Q: What does r2SCAN+rVV10 with HSE06 band edges give for a film of rock-salt NbN(100) on MgSb$_2$O$_6$(100) (remark: this method failed a lab check: a barrier's change between two metals on one substrate)?
A: The n-type Schottky barrier height is -0.177 eV and the p-type Schottky barrier height is 3.45 eV.

Task: estimate the HSE06 hybrid DFT result for BaSrNb$_4$O$_{12}$ [P2/m] (-1.2% biaxial strain parallel to (100)).
Answer: calculated E$_g$^dir 4.643 eV
As measured, unstrained Ba0.5Sr0.5Nb2O6 (alloy, P4bm) has a smallest direct gap of 4.4 eV (photoelectrolysis quantum efficiency).

Task: estimate the r2SCAN with HSE06 band edges result for fluorine incorporated on the oxygen sublattice (FO) in Ba$_2$InNbO$_6$ [Fm$\bar{3}$m] (remark: further charges may be stable).
Answer: (+/0) charge transition level above the VBM 4.16 eV

Task: estimate the r2SCAN meta-GGA result for NaCrP2S7 [C2].
Answer: E above hull 22 meV/atom, cohesive energy 3.56 eV/atom and theoretical density 2.30 g/cc

Q: What does r2SCAN meta-GGA give for Sc8Rh2Al [Imm2]?
A: The ε$_2$ at 3 eV excluding the intraband (Drude) term is 12 and the ε$_2$ at 5 eV excluding the intraband (Drude) term is 6.7.

Q: What does HSE06 with spin–orbit coupling give for MgCd$_4$Se$_5$ [R3m]?
A: The undoped thermopower at 900 K with ∇T along a is -665 μV K⁻¹ and the undoped c-axis Seebeck coefficient at 900 K is -907 μV K⁻¹.

Q: What does r2SCAN+rVV10 give for KLaMgS$_3$ [Pnma]?
A: The volume is 25 Å³ per atom.

Q: What does r2SCAN meta-GGA give for Ca$_3$Rh$_7$B$_2$ [R$\bar{3}$m]?
A: The elastic stiffness C11 is 243 GPa, the elastic stiffness C12 is 94.2 GPa, the elastic stiffness C13 is 94.2 GPa, the elastic stiffness C33 is 244 GPa, the elastic stiffness C44 is 38.0 GPa and the elastic stiffness C14 is 5.3 GPa.